DFT results

When Br₂EuHg (space group R3̄m) is calculated with r²SCAN+rVV10, the unit cell volume (hexagonal axes, 12 atoms) is 447.0 Å³ and the volume per atom is 37.25 Å³.

We ran PET-MAD-S 1.6 (machine-learned potential) on AlAsIn₄P₃Sb (space group Pm) and found that its unit cell volume is 536.7 Å³ and its number of formula units Z is 2.

When CdP₂Rb₂Sr (space group Pmc2₁) is calculated with r²SCAN+rVV10, the unit cell volume (Z = 2) is 338.2 Å³.

We ran PBEsol+SOC on Br₂ClTl₃ (space group P3̄m1) and found that its unit cell volume is 202.2 Å³ and its number of atoms in the cell is 6.

We ran PET-OMat-S (machine-learned potential) on ZrCr4N5 (space group I4/mmm) and found that its unit cell volume (Z = 2) is 195.5 Å³.

We ran HSE06+D3 on CuHg2AlSe4 (space group Pmn21) and found that its unit cell volume (Z = 2) is 388.8 Å³ and its volume per atom is 24.30 Å³.

When CsFeO₂ (space group P2₁) is calculated with r2SCAN meta-GGA, the unit cell volume is 482.4 Å³ and the number of atoms in the cell is 24.

When dyscrasite (Ag₃Sb) (space group Pmm2) is calculated with DFT-LDA, the unit cell volume is 72.91 Å³ and the number of formula units Z is 1.

We ran PET-OMAD-S (machine-learned potential) on PbTi₃ (space group I4/mmm) and found that its unit cell volume (Z = 2) is 143.8 Å³.

We ran MACE-MPA-0 (machine-learned potential) on CdGa₄O₈Zn (space group F4̄3m) and found that its unit cell volume is 635.9 Å³, its number of formula units Z is 4 and its volume per atom is 11.35 Å³.

We ran r2SCAN meta-GGA on CNNbZr (space group I4₁md) and found that its unit cell volume (Z = 4) is 188.2 Å³.

We ran r2SCAN meta-GGA on tetragonal Ruddlesden-Popper Hf₂O₇Sr₃ (space group I4/mmm) and found that its unit cell volume is 350.5 Å³, its number of atoms in the cell is 24 and its volume per atom is 14.61 Å³.

When Fe₂InTi (space group P4/mmm) is calculated with MACE-MPA-0 (machine-learned potential), the unit cell volume (4 atoms) is 57.59 Å³.

When AuCo₇ (space group Fm3̄m) is calculated with EAM (force field), the unit cell volume (32 atoms) is 381.7 Å³.

When Fe₃Ga (space group I4/mmm) is calculated with DFT-LDA (remark: not the ground state), the unit cell volume (8 atoms) is 85.42 Å³ and the volume per atom is 10.68 Å³.

We ran PET-MAD-S 1.6 (machine-learned potential) on TaNb2Ge2 (space group P4/mbm) and found that its unit cell volume is 165.6 Å³ and its number of atoms in the cell is 10.

When Hg₄S₃Se (space group P4̄3m) is calculated with AM05, the unit cell volume is 217.6 Å³ and the number of formula units Z is 1.

When CrSi₂Ti (space group Imm2) is calculated with DFT (PBEsol), the unit cell volume (8 atoms) is 105.4 Å³.

When Hf₂N₂S (space group P6₃/mmc) is calculated with DFT (PBE), the unit cell volume (10 atoms) is 144.2 Å³.

We ran HSE06 hybrid DFT on BeCuAuSiSe4 (space group I-4) and found that its unit cell volume (Z = 2) is 336.7 Å³.

When GaSb is calculated with AM05, the unit cell volume (Z = 4) is 230.0 Å³.

When In2NiF4 (space group I4/mmm) is calculated with DFT (PBEsol) (remark: not the ground state), the unit cell volume (14 atoms) is 221.2 Å³.

When Ba₃Ge₁₆Ir₄ (space group I4/mmm) is calculated with r²SCAN+rVV10, the unit cell volume is 950.8 Å³ and the number of atoms in the cell is 46.

When Rh₇Si (space group Fm3̄m) is calculated with N12, the unit cell volume (Z = 4) is 431.0 Å³ and the volume per atom is 13.47 Å³.